Compound & Symmetry & Case & Functional & T_N (HSE06, fit to magnetic configurations) [K] \\
\hline
rhombohedral NiCr$_{3}$O$_{6}$ & R3, No. 146 & transition: Néel & HSE06 fit to orders, Monte Carlo & 130 \\